Calculated properties

tetragonal SnRhNiLaAs (space group P4/nmm)
functional: DFT (r2SCAN)
cell volume per atom: 19.5 Å3/atom

rhombohedral Na4GaRh3S8 (sodium gallium rhodium sulfide) (space group R-3m)
functional: DFT (r2SCAN)
cell volume per atom: 17.8 Å3/atom

Y5Sc3 (space group Cmmm)
functional: DFT (r2SCAN)
cell volume per atom: 30.7 Å3/atom

tetragonal intermetallic Y3AgAuIn (space group I4/mmm)
functional: DFT (PBEsol)
cell volume per atom: 23.6 Å3/atom

hexagonal intermetallic Sr2LaPd9 (space group P6_3/mmc)
functional: DFT (r2SCAN)
cell volume per atom: 19.2 Å3/atom

monoclinic C5FeS5 (space group C2/c)
functional: r2SCAN+rVV10
cell volume per atom: 22.4 Å3/atom

Ba6Sr3Ir (space group Cmcm)
functional: DFT (r2SCAN)
cell volume per atom: 57.3 Å3/atom

triclinic C18H9BBrF2N3 (space group P-1)
functional: r2SCAN+rVV10
cell volume per atom: 10.4 Å3/atom

orthorhombic SrRhO3 (strontium rhodium oxide) (space group Cmcm)
functional: DFT (r2SCAN)
cell volume per atom: 12.1 Å3/atom

tetragonal CuZrGeP (space group P4/nmm)
functional: PET-OMAD-S (machine-learned potential)
cell volume per atom: 15.3 Å3/atom

orthorhombic intermetallic Ca2Ag3Al5 (space group Ibam)
functional: DFT (r2SCAN)
cell volume per atom: 20.6 Å3/atom

rhombohedral Ge6SiC (space group R3m), uniaxially strained by +1% along [0001]
functional: GFN1-xTB (tight binding)
cell volume per atom: 21.2 Å3/atom